Computed values

At the HISS level, Zr4GeSi in I422 (-4.5% biaxial strain in the (100) plane) (remark: without LO-TO splitting) shows a maximum zone-center phonon frequency (no LO-TO splitting) of 362 cm^-1. At the r2SCAN+rVV10 with HSE06 band edges level, H at an interstitial site in In2MoO4(TeO3)2 in P21/c shows an emission linewidth at 300 K for hole capture by the 0 charge state of 0.67 eV. According to r2SCAN+D3(BJ), C10H10Br4 in P21/c (at p = 4 GPa) (remark: without LO-TO splitting) has a maximum zone-center phonon frequency (no LO-TO splitting) of 3216 cm^-1. At the DFT-r2SCAN level, CaMgIn4S8 in R3m shows an unsigned quadrupole coupling constant (QCC) of Mg of 0.672 MHz and a highest-frequency Mg NQR line of 0.202 MHz. At the GLLB-SC level, ordered In0.5Al0.5Sb in R3m (biaxially strained by -0.75% in the (0001) plane) shows a calculated band gap of 0.99 eV. At the r2SCAN with hybrid band edges level, the Sc0.8Si0.2O1.6–4H-SiC interface (remark: a learned potential made the glass) shows a hole tunneling barrier of 2.291 eV. According to DFT-r2SCAN, Co4Fe2AlGa in Pmmn (superlattice with 2/2 periodicity) has an electronic density of states near the Fermi level (within about 0.4 eV) of 0.425 states/eV per atom, a spin polarisation of the electronic states near the Fermi level of -11.95 %, a polycrystalline shear modulus in the Voigt-Reuss-Hill approximation of 113.8 GPa, a Young's modulus (Voigt–Reuss–Hill average) of 287.0 GPa, a maximum atom-resolved spin moment of 2.961 μ_B and a local orbital moment on the most magnetic species of 0.038 μ_B. At the r2SCAN+rVV10 level, AlH2P3O10·2H2O in P2/c shows an electron effective mass along an axis tilted 22 degrees from [10−1] of 0.49 m_e, a b-axis electron effective mass of 0.53 m_e and an effective mass of electrons in the [101] direction of 0.55 m_e. At the r2SCAN+U ΔSCF, scaled to measurement level, LiBaGaN2 in P21/c shows an estimated E_abs (Ce³⁺, lowest 4f→5d) of 2.14 eV. According to DFT-r2SCAN, Zr12ZnIn3 in P4/mmm has an imaginary part of the interband dielectric function at 3 eV of 15 and an imaginary part of the interband dielectric function at 5 eV of 5.5. According to DFT-r2SCAN, a (10-10)-oriented surface of delafossite AgInO2 (4.7 Å slab) has a WF of 5.58 eV. At the r2SCAN+rVV10 shifted to the HSE06 gap level, Rb2LaPmSe4 in P2/m shows a refractive index along c* at a wavelength of 589 nm of 2.30, a refractive index along the b axis at 589 nm of 2.46 and an index of refraction for a-polarized light (589 nm) of 2.46. At the DFT-PBEsol level, KCdYF6 in P312 (remark: without LO-TO splitting) shows a maximum zone-center phonon frequency (no LO-TO splitting) of 444 cm^-1. At the DFT-PBEsol level, ordered Cd0.125Zn0.875O in P3m1 shows a volume per atom of 12.3 Å³ per atom. At the DFT-HSE06 level, RbLiNp2S4 in Cmcm shows a calculated direct gap Eg^dir of 1.24 eV. According to r2SCAN+rVV10 with HSE06 band edges, Fe on Ge's site in SnGeS3 in P21/c (remark: further charges may be stable) has an emission linewidth at 300 K for hole capture by the -2 charge state of 0.31 eV. According to Boltzmann equation in r2SCAN, with In's mass set to 45, In6TeO12 in R-3 (temperature: 300, mass of: In, mass: 45.0) has a coherence fraction κC/(κP + κC) at 300 K from r2SCAN BTE calculations with one element's mass modified of 12.02 %, a Γ_4ph/Γ_total of heat-carrying phonons at 300 K (r2SCAN, BTE, mass of one element changed) of 14.8 %, a κ-weighted median phonon MFP at 300 K with mass substitution on one element (Boltzmann transport, r2SCAN meta-GGA) of 47.9 nm, an a-axis lattice thermal conductivity κ_lat at 300 K with mass substitution on one element (r2SCAN, phonon BTE) of 5.72 W m⁻¹ K⁻¹, a r2SCAN lattice thermal conductivity κ_lat in the b direction at 300 K from the Boltzmann transport equation with one element's mass altered of 5.72 W m⁻¹ K⁻¹ and a r²SCAN Boltzmann transport lattice thermal conductivity κ_lat along c at 300 K with an artificial mass for one element of 7.47 W m⁻¹ K⁻¹. According to r2SCAN+rVV10, KNa5Br6 in C2/m has an n-type DOS effective mass of 0.34 m_e, an effective density of states in the conduction band at 300 K of 4.9e+18 cm^-3, a gap to the next-higher conduction band of 1.81 eV, a hole effective mass of 2.7 m_e, a hole DOS mass mdh of 3.8 m_e and a hole effective density of states (Nv) at 300 K of 1.9e+20 cm^-3. At the DFT-r2SCAN level, Cs2PbF4 in I4/mmm shows an in-plane (ab) electron effective mass of 0.46 m_e and a me*[001] of 1.1 m_e. At the DFT-HSE06 level, CaTc2O8 in P-3m1 shows a calculated direct gap Eg^dir of 4.61 eV and a bandgap calculated with spin–orbit coupling (SOC) of 4.55 eV. According to r2SCAN+U, BaCo2(P2O7)2 in P-1 has a C11 of 95.0 GPa, a C12 of 25.4 GPa, a C13 of 51.5 GPa, a C22 of 148 GPa, a C23 of 22.6 GPa and a C33 of 80.9 GPa. According to DFT-r2SCAN, SrIrSiN in P4/nmm has a mean Bader basin volume V_Bader of Sr of 17.8 Å³, a mean Bader basin volume V_Bader of Ir of 23.2 Å³, a mean Bader basin volume V_Bader of Si of 6.5 Å³ and a mean Bader basin volume V_Bader of N of 20.2 Å³. According to r2SCAN+rVV10 with HSE06 band edges, PbCl2(100) on BaSnO3(100) has a VBO (film relative to the substrate) of 0.629 eV and a CBO (film relative to the substrate) of 2.30 eV. At the DFT-r2SCAN level, BaAlH5 in Pna21 (at 300 K) shows a lattice heat conductivity of 2.4 W m⁻¹ K⁻¹, a lattice thermal conductivity κ_pure of isotopically pure material of 2.4 W m⁻¹ K⁻¹, a lattice thermal conductivity of a polycrystal with 100 nm grains of 1.8 W m⁻¹ K⁻¹, a thermal diffusivity due to phonons of 1.5 mm²/s, a volumetric heat capacity at constant volume of 1.61 MJ/(m³ K) and an anharmonic linewidth/frequency (heat-capacity-weighted, %) of 3.9.